With PBEsol, we obtain for Ru₅Ge₂Si₃ in P2/m a cell volume of 128.2 Å³ and a number of formula units Z of 1.
Calculations on rosiaite-type nickel(II) antimonate with PET-OMat-S (machine-learned potential) yield a unit cell volume (9 atoms) of 107.3 Å³.
With vdW-DF2, we obtain for molybdenum in Im3̄m a unit cell volume (2 atoms) of 33.60 Å³.
Calculations on AgZn₂GaSe₄ in I4̄2m with HSE06 yield a volume of the conventional unit cell (16 atoms) of 385.9 Å³.
With PBEsol, we obtain for Ag₂As₂S₃Se₃ in Cm a unit cell volume of 434.4 Å³, a number of formula units Z of 2 and a volume per atom of 21.72 Å³.
Calculations on MnSnCl6 in P312 with MACE-MPA-0 (machine-learned potential) (remark: not the ground state) yield a unit-cell volume (8 atoms) of 198.6 Å³.
With HSE06+D3(BJ), we obtain for Hf3SSe2Te3 in P3m1 a cell volume of 228.4 Å³ and a number of atoms in the cell of 9.
Calculations on WC-type ZrSe in P-6m2 with PBEsol yield a volume of the unit cell (2 atoms) of 38.83 Å³.
With r²SCAN+rVV10, we obtain for GaAlSiO₄ in P6₃ a volume of the unit cell (Z = 2) of 198.7 Å³.
With r2SCAN, we obtain for murchisite (Cr₅S₆) (remark: not the ground state) a volume of the unit cell (22 atoms) of 376.2 Å³.
Calculations on TiTeSe₄O₁₂ in P1̄ with MACE-MPA-0 (machine-learned potential) yield a unit cell volume (18 atoms) of 290.7 Å³.
With rVV10, we obtain for B2 PdIn a unit cell volume (Z = 1) of 37.04 Å³.
With r2SCAN, we obtain for CaLa₂RhS₆ in R3̄ a conventional cell volume (hexagonal axes, 30 atoms) of 690.9 Å³.
With PBEsol, we obtain for SiGe₃O₈ in C2 a cell volume V of 353.3 Å³, a number of formula units Z of 2 and a volume per atom of 14.72 Å³.
With MACE-MPA-0 (machine-learned potential), we obtain for TaPO₅ in P4/nmm a volume of the unit cell of 171.5 Å³ and a number of atoms in the cell of 14.
Calculations on CuAu-ordered Ga₂AsP with PET-OMat-S (machine-learned potential) yield a volume of the unit cell of 89.15 Å³ and a number of formula units Z of 1.
With PBEsol, we obtain for HfZrFe₂Cu in Cc a unit cell volume (Z = 4) of 297.6 Å³ and a volume per atom of 14.88 Å³.
With PBEsol, we obtain for Rb₂KAs in P6₃/mmc a unit cell volume (8 atoms) of 316.8 Å³.
Calculations on TaNbSe₈ in P422 with PET-MAD-S 1.6 (machine-learned potential) yield a cell volume V of 230.1 Å³, a number of formula units Z of 1 and a volume per atom of 23.01 Å³.
Calculations on ZrCu4Al8 in I4/mmm with PBEsol yield a unit cell volume of 374.8 Å³, a number of formula units Z of 2 and a volume per atom of 14.42 Å³.
Calculations on hafnium(IV) silicate in F4̄3m with SevenNet-l3i5 (machine-learned potential) yield a unit cell volume of 561.2 Å³, a number of formula units Z of 4 and a volume per atom of 23.38 Å³.
With PBEsol, we obtain for UPt in Cmcm (remark: doubtful: this method may have relaxed the cell to another structure than the given one) a unit-cell volume (Z = 4) of 161.6 Å³.
Calculations on Y₂Ti₃O₇S₂ in Cmc2₁ with HSE06 yield a unit cell volume (56 atoms) of 824.9 Å³ and a volume per atom of 14.73 Å³.
Calculations on Mg₄IrCu₃ in P4/mmm with HSE06 yield a cell volume V of 123.2 Å³ and a number of atoms in the cell of 8.